Computed values

Formula & Space group & Theory & Theoretical absorption onset energy minus bandgap [eV] & Direct absorption edge (α = 10 μm⁻¹) [eV] & α at 589 nm (direct transitions only) [per μm] & Ideal solar cell efficiency η (thickness L = 0.5 μm, direct absorption) [%] \\
\hline
Ca8Bi4H2O & I4/mmm & r²SCAN+rVV10 shifted to the HSE06 gap & 0.53 & 2.35 & 6.6 & 18.7 \\